[DFT (r2SCAN)] non-crystalline TeO (atomic ratio Te:O = 33.3:66.7), Te-site Hf, mean over sites, Fermi level at the valence band's top, against hcp Hf and trigonal Te (remark: the same calculation in HSE06 failed its lab check; a learned potential made the glass): ΔHf of the defect, charge state +1 = -7.54 eV, ΔHf of the defect, charge state 0 = -7.23 eV, ΔHf of the defect, charge state -1 = -5.00 eV